DFT results

[HSE06 + spin-orbit coupling] zeta-V2O5 (space group C2/m), holes (remark: The holes are so heavy that they may hop rather than move in bands, which the calculation assumes): highest power factor over relaxation time (300 K) = 6.6 ×10¹⁰ W/(m K² s), highest power factor over relaxation time (600 K) = 8.5 ×10¹⁰ W/(m K² s), highest power factor over relaxation time (900 K) = 11 ×10¹⁰ W/(m K² s)
[r2SCAN-L] Y4Ge2N (space group I4/mmm): calculated band gap = 0.00 eV
[r2SCAN+rVV10 with HSE06 band edges] BeSiN2(010) [Pna21]/AlF3(11-20) [R-3c] heterostructure, fit 2: valence offset (film less substrate) = 5.09 eV, conduction offset (film less substrate) = 0.849 eV
[r2SCAN meta-GGA] ZrNb2C2 (zirconium niobium carbide) (space group Immm) (remark: metallic, and in good metals electrons carry most of the heat): electronic thermal conductivity by Wiedemann Franz at 300 K = 42 W/(m K), bulk over shear modulus = 1.51, longitudinal sound speed = 7.38 km/s, transverse sound speed = 4.37 km/s, mean sound speed = 4.84 km/s, Debye temperature = 596 K, minimum lattice thermal conductivity = 1.5 W/(m K)
[BEEF-vdW] monoclinic Cu6Sn5: elastic constant C33 = 112 GPa, elastic constant C44 = 26.4 GPa, elastic constant C66 = 31.5 GPa
[r2SCAN meta-GGA] YAuO2 (yttrium gold oxide) (space group R-3m): volume = 16.5 Å³/atom
[r2SCAN with HSE06 band edges] MgCuAs (magnesium copper arsenide) (space group P4/nmm), copper antisite on the magnesium site (Cu_Mg), in the growth that favours it most: formation energy with Fermi level at valence band top (charge 0) = 0.33 eV, formation energy with Fermi level at valence band top (charge -1) = 0.34 eV
[r2SCAN+rVV10] Sr2InGeSe5 (space group Cmc21): quadrupole coupling size (Ge) = 29.0 MHz, highest NQR line (Ge) = 4.74 MHz